We ran PET-OMAD-S+D3(BJ) (machine-learned potential) on a sheet of ScSbSe2Te [R3m] (2 layers) and found that its energy of cleavage is 0.98 J/m². When hexagonal ThPdIn [P-62m] is calculated with r²SCAN+rVV10, the volume is 23.0 Å3/atom. When cubic InP [F-43m] is calculated with DFT-HSE06, the calculated band-gap energy is 1.32 eV. In experiments on InP (F-43m), the band gap is 1.35 eV (300 K). We ran r²SCAN+rVV10 on CsLi2AgPo2 [C2/m] and found that its modulus of rigidity (G) is 9.8 GPa and its tensile modulus is 25.4 GPa. When orthorhombic Lu2MgTiO6 [Ibca] is calculated with r²SCANh, the calculated minimum vertical gap between the valence and conduction bands is 4.19 eV, the ρ is 7.11 g cm⁻³ and the decomposition energy ΔEd (compound minus competing phases) is 90 meV atom⁻¹. We ran PET-OMat-S+D3(BJ) (machine-learned potential) on a sheet of Cu2Bi2Al2S3Cl8 [P63/m] (2 layers) and found that its energy of cleavage is 0.24 J/m². When Na3BaYbN [P3m1] is calculated with DFT-r2SCAN (remark: the magnetic order is undecided), the magnetic moment is 0.03 Bohr magnetons per atom. When KIn2F7 [Cmmm] is calculated with DFT-r2SCAN, the enthalpy of formation is -2.90 eV per atom.